{"compound": "Ba2CdAs2", "space_group": "Pmmn", "method": "r2SCAN", "net moment [μB per formula unit]": 0.00}
{"compound": "Zn2GeTe4", "space_group": "I-42m", "method": "r2SCAN+rVV10", "magnetic moment [μB per formula unit]": 0.00}
{"compound": "AgNbO4Sr", "space_group": "No. 63", "method": "r2SCAN", "net moment per formula unit [μB]": 0.00}
{"compound": "MnCo2P2O8", "space_group": "P21/c", "method": "r2SCAN", "net magnetic moment [μB per formula unit]": 0.00}
{"compound": "AlCu2GaTe4", "space_group": "No. 82", "method": "HSE06", "magnetic moment [μB per formula unit]": 0.00}
{"compound": "CoNiCu2", "space_group": "P3m1", "method": "HSE06", "remark": "another spin order may be lower", "net magnetic moment [μB/formula unit]": 2.7}
{"compound": "Ti10Ge5Si", "space_group": "I422", "method": "r2SCAN", "total spin moment [μB/formula unit]": 0.00}
{"compound": "Fe3O12Si4", "space_group": "No. 1", "method": "r2SCAN+U+rVV10", "remark": "the magnetic order is undecided", "net magnetic moment [μB/formula unit]": 4.00}